DFT results

Pt3Sc7 in P6_3mc | r²SCAN | energy above hull: 69 meV/atom | cohesive energy: 5.40 eV/atom | states at Fermi level: 1.22 per eV per atom | unenhanced Sommerfeld coefficient: 28.7 mJ/(mol K²) | density: 6.91 g/cm³ | formation energy with spin-orbit coupling: -0.874 eV/atom
Au5NiSb in P4/mmm | PBEsol+DMFT | electronic heat capacity coefficient γ: 14.035 mJ/(mol K²)
Si26.5Ca7.7B6.5O36.7N22.5 glass | r2SCAN+rVV10 (remark: a learned potential made the glass) | vibrational entropy at 300 K: 1.62 k_B per atom | zero-point energy: 104 meV/atom
B2Fe2Tb in I4/mmm | r²SCAN | vibrational entropy (50 K): 7.0 J/(mol K) | vibrational entropy (100 K): 28.5 J/(mol K) | vibrational entropy (200 K): 73.0 J/(mol K) | vibrational entropy (298 K): 110.0 J/(mol K) | vibrational entropy (600 K): 187.5 J/(mol K) | vibrational entropy (1000 K): 249.0 J/(mol K)
BiO4Sr2 in Pbam | r²SCAN | energy above hull: 41 meV/atom | cohesive energy: 4.72 eV/atom | states at Fermi level: 0.29 per eV per atom | unenhanced Sommerfeld coefficient: 4.83 mJ/(mol K²) | density: 6.57 g/cm³ | formation energy with spin-orbit coupling: -2.187 eV/atom
AgAl2Zn2 in R-3m | r²SCAN | energy above hull: 27 meV/atom | cohesive energy: 2.60 eV/atom | states at Fermi level: 0.22 per eV per atom | unenhanced Sommerfeld coefficient: 2.60 mJ/(mol K²) | density: 6.24 g/cm³
C3Ga3Mo2V4 in C2/c | r²SCAN | energy above hull: 29 meV/atom | cohesive energy: 5.55 eV/atom | states at Fermi level: 0.53 per eV per atom | unenhanced Sommerfeld coefficient: 15.1 mJ/(mol K²) | density: 7.24 g/cm³
Pd2Te3 in R-3c | r2SCAN+rVV10 | energy above hull: 57 meV/atom | cohesive energy: 3.58 eV/atom | states at Fermi level: 0.48 per eV per atom | unenhanced Sommerfeld coefficient: 5.70 mJ/(mol K²) | density: 8.05 g/cm³ | formation energy with spin-orbit coupling: -0.299 eV/atom
V2WMn in P4/mmm | r²SCAN | energy above hull: 49 meV/atom | cohesive energy: 5.24 eV/atom | states at Fermi level: 0.42 per eV per atom | unenhanced Sommerfeld coefficient: 4.00 mJ/(mol K²) | density: 10.15 g/cm³ | formation energy with spin-orbit coupling: -0.099 eV/atom
In4SbSe3 in I4/mmm | r2SCAN+rVV10 | energy above hull: 63 meV/atom | cohesive energy: 3.16 eV/atom | states at Fermi level: 0.34 per eV per atom | unenhanced Sommerfeld coefficient: 6.40 mJ/(mol K²) | density: 6.69 g/cm³ | formation energy with spin-orbit coupling: -0.475 eV/atom
PtCo2CuRu4 in P4mm | PBEsol+DMFT | electronic heat capacity coefficient γ: 47.464 mJ/(mol K²)
GaIr5Ti6 in C2/m | r²SCAN | energy above hull: 10 meV/atom | cohesive energy: 6.43 eV/atom | states at Fermi level: 0.25 per eV per atom | unenhanced Sommerfeld coefficient: 7.1 mJ/(mol K²) | density: 12.15 g/cm³ | formation energy with spin-orbit coupling: -0.874 eV/atom
Sc2ZrGa2 in P4/mbm | r²SCAN | energy above hull: 94 meV/atom | cohesive energy: 4.43 eV/atom | states at Fermi level: 0.82 per eV per atom | unenhanced Sommerfeld coefficient: 9.65 mJ/(mol K²) | density: 5.27 g/cm³
Ba2MgZn5 in P1 | r²SCAN | energy above hull: 54 meV/atom | cohesive energy: 1.81 eV/atom | states at Fermi level: 0.48 per eV per atom | unenhanced Sommerfeld coefficient: 9.04 mJ/(mol K²) | density: 5.18 g/cm³
Cu3NiO6 in Cmmm | r2SCAN+U | energy above hull: 88 meV/atom | states at Fermi level: 0.18 per eV per atom | unenhanced Sommerfeld coefficient: 4.3 mJ/(mol K²) | density: 5.87 g/cm³
Au2LuRh in P4/mmm, fixed ScRhAu2 cell | PBEsol+DMFT | electronic heat capacity coefficient γ: 1.312 mJ/(mol K²)
Al2CuTi in Fm-3m | PBEsol+DMFT | electronic heat capacity coefficient γ: 12.308 mJ/(mol K²)
TaCoP2 in Pnma | r²SCAN | energy above hull: 43 meV/atom | cohesive energy: 5.59 eV/atom | states at Fermi level: 0.43 per eV per atom | unenhanced Sommerfeld coefficient: 4.04 mJ/(mol K²) | density: 9.36 g/cm³ | formation energy with spin-orbit coupling: -0.720 eV/atom
AuMn2N in P2_1/m | r²SCAN | energy above hull: 28 meV/atom | cohesive energy: 4.12 eV/atom | states at Fermi level: 0.34 per eV per atom | unenhanced Sommerfeld coefficient: 3.20 mJ/(mol K²) | density: 10.24 g/cm³ | formation energy with spin-orbit coupling: -0.456 eV/atom
Hf2InZn2 in P4/mbm | r²SCAN | energy above hull: 49 meV/atom | cohesive energy: 3.86 eV/atom | states at Fermi level: 0.32 per eV per atom | unenhanced Sommerfeld coefficient: 3.80 mJ/(mol K²) | density: 10.87 g/cm³ | formation energy with spin-orbit coupling: -0.244 eV/atom
Co2RhTa2 in P4/mbm | r²SCAN | energy above hull: 65 meV/atom | cohesive energy: 6.41 eV/atom | states at Fermi level: 0.74 per eV per atom | unenhanced Sommerfeld coefficient: 8.65 mJ/(mol K²) | density: 13.94 g/cm³ | formation energy with spin-orbit coupling: -0.257 eV/atom
Ta4CrMn in P4/mmm | r²SCAN | energy above hull: 41 meV/atom | cohesive energy: 6.43 eV/atom | states at Fermi level: 0.63 per eV per atom | unenhanced Sommerfeld coefficient: 8.94 mJ/(mol K²) | density: 14.69 g/cm³ | formation energy with spin-orbit coupling: -0.019 eV/atom
NiO8P2V in P2_1/m | r2SCAN+U | vibrational entropy (100 K): 34 J/(mol K) | vibrational entropy (200 K): 107 J/(mol K) | vibrational entropy (298 K): 174 J/(mol K) | vibrational entropy (600 K): 334 J/(mol K) | vibrational entropy (1000 K): 473 J/(mol K)
Ba2CuS2Br2 in I4/mmm | r2SCAN+rVV10 | energy above hull: 4 meV/atom | cohesive energy: 4.41 eV/atom | states at Fermi level: 0.16 per eV per atom | unenhanced Sommerfeld coefficient: 2.73 mJ/(mol K²) | density: 4.94 g/cm³
scheelite-type ScVO4 in I41/a | GGA-PBEsol | lowest optical phonon at the zone centre (negative if imaginary): 170.9 cm⁻¹ | mean linear thermal expansion coefficient at 300 K: 6.708 10⁻⁶/K | mean Grüneisen parameter at 300 K: 1.157 | heat capacity at constant pressure at 300 K: 111.00 J/(mol K) | entropy at 298.15 K: 102.96 J/(mol K) [experiment: ScVO4 (zircon, I41/amd): linear thermal expansion coefficient = 3.9 10⁻⁶/K (along a, 293 to 1473 K, high-temperature XRD)]
Ac2CuO6Ru in I4/m | r²SCAN | energy above hull: 0.0 meV/atom | cohesive energy: 5.82 eV/atom | states at Fermi level: 0.18 per eV per atom | unenhanced Sommerfeld coefficient: 4.2 mJ/(mol K²) | density: 9.18 g/cm³ | formation energy with spin-orbit coupling: -2.386 eV/atom
Au4V in I4/mmm | PBEsol+DMFT | electronic heat capacity coefficient γ: 19.365 mJ/(mol K²)
Zn37Mg13O50 glass | r2SCAN+rVV10 (remark: a learned potential made the glass) | vibrational entropy at 300 K: 2.63 k_B per atom | zero-point energy: 61.1 meV/atom
Ca2Au3Al4Sn in P-4m2 | r²SCAN | energy above hull: 58 meV/atom | cohesive energy: 3.80 eV/atom | states at Fermi level: 0.38 per eV per atom | unenhanced Sommerfeld coefficient: 9.1 mJ/(mol K²) | density: 7.15 g/cm³ | formation energy with spin-orbit coupling: -0.619 eV/atom
Ba3BiO9Sb2 in P-3m1 | r²SCAN | energy above hull: 66 meV/atom | cohesive energy: 4.78 eV/atom | states at Fermi level: 0.19 per eV per atom | unenhanced Sommerfeld coefficient: 6.9 mJ/(mol K²) | density: 7.14 g/cm³ | formation energy with spin-orbit coupling: -2.142 eV/atom
B2Cu2S3Se in C2 | r²SCAN | vibrational entropy (50 K): 12.8 J/(mol K) | vibrational entropy (100 K): 48.0 J/(mol K) | vibrational entropy (200 K): 119.2 J/(mol K) | vibrational entropy (298 K): 176.8 J/(mol K) | vibrational entropy (600 K): 300.0 J/(mol K) | vibrational entropy (1000 K): 398.4 J/(mol K)
Ca6Ga5 in Immm | r²SCAN | energy above hull: 78 meV/atom | cohesive energy: 2.86 eV/atom | states at Fermi level: 0.60 per eV per atom | unenhanced Sommerfeld coefficient: 15.5 mJ/(mol K²) | density: 3.37 g/cm³